Simulation summary

AlHgZr2 (space group #38) by BEEF-vdW → unit cell volume (8 atoms) 169.6 Å³
C3H9ClGe (space group #11) by HSE06+D3 → unit cell volume (28 atoms) 320.2 Å³